Calculated properties

Q: What does r2SCAN + SOC give for C10H9Mo2N3O8 (P-1)?
A: The valence spin splitting is 0.00 meV, the valence spin splitting coefficient α is 0.00 eV Å, the conduction spin splitting is 0.00 meV and the conduction spin splitting coefficient α is 0.00 eV Å.

Q: What does r2SCAN + SOC give for CsAlP2SeS6 (C2)?
A: The valence spin splitting is 33 meV and the conduction spin splitting is 7 meV.

Task: estimate the r2SCAN + SOC result for CsBaSbF6 (P3).
Answer: valence spin splitting 2 meV, conduction spin splitting 60 meV and conduction spin splitting coefficient α 0.24 eV Å

Task: estimate the r2SCAN + SOC result for YAlO3 (Pmc21).
Answer: valence spin splitting 0.00 meV and conduction spin splitting 0.00 meV

Q: What does r2SCAN + SOC give for Rb3H2I3 (P-1)?
A: The valence spin splitting is 0.00 meV, the valence spin splitting coefficient α is 0.00 eV Å, the conduction spin splitting is 0.00 meV and the conduction spin splitting coefficient α is 0.00 eV Å.

Q: What does r2SCAN + SOC give for Ba3In2O5F2 (I4/mmm)?
A: The valence spin splitting is 0.00 meV, the valence spin splitting coefficient α is 0.00 eV Å, the conduction spin splitting is 0.00 meV and the conduction spin splitting coefficient α is 0.00 eV Å.

Task: estimate the r2SCAN + SOC result for BaSrCaMgSi2O8 (P3m1).
Answer: valence spin splitting 4 meV and conduction spin splitting 0.00 meV

Q: What does r2SCAN + SOC give for KAuO2 (Pmmm)?
A: The valence spin splitting is 0.00 meV, the valence spin splitting coefficient α is 0.00 eV Å, the conduction spin splitting is 0.00 meV and the conduction spin splitting coefficient α is 0.00 eV Å.

Task: estimate the r2SCAN + SOC result for SbS24I3 (R3m).
Answer: valence spin splitting 0.00 meV and conduction spin splitting 0.00 meV

Task: estimate the r2SCAN + SOC result for monoclinic SiP2O7 (P21/c).
Answer: valence spin splitting 0.00 meV, valence spin splitting coefficient α 0.00 eV Å, conduction spin splitting 0.00 meV and conduction spin splitting coefficient α 0.00 eV Å

Q: What does r2SCAN + SOC give for Te3Br (P-1)?
A: The valence spin splitting is 0.00 meV, the valence spin splitting coefficient α is 0.00 eV Å, the conduction spin splitting is 0.00 meV and the conduction spin splitting coefficient α is 0.00 eV Å.

Task: estimate the r2SCAN + SOC result for ZrSb4O12 (I4/mmm).
Answer: valence spin splitting 0.00 meV, valence spin splitting coefficient α 0.00 eV Å, conduction spin splitting 0.00 meV and conduction spin splitting coefficient α 0.00 eV Å